First-principles data

Task: estimate the r2SCAN+rVV10 result for YNdBr₃ [C2/m, monoclinic] (remark: 4f moments left out).
Answer: net magnetic moment 0.00 μB/formula unit

Q: What does r2SCAN+rVV10 give for K₃AuN₆ [P3̄m1, trigonal]?
A: The net magnetic moment is 0.00 μB/formula unit.